Calculated properties

Within r2SCAN, anticotunnite Li2O ((100) plane strained biaxially by +3%, remaining dimensions unchanged) is found to have an electron effective mass of 0.80 electron masses.
Within r2SCAN+U, tetragonal MnTaWO6 [P42nm] is found to have an electron effective mass of 2.80 electron masses.
Within MGGAC, triclinic TlIBr6 [P-1] (remark: doubtful) is found to have an electron effective mass of 1.07 electron masses.
cubic ZnSe was studied in r2SCAN, where its electron effective mass equals 0.13 electron masses. In the lab, it shows an electron mass of 0.14 m_e (zincblende).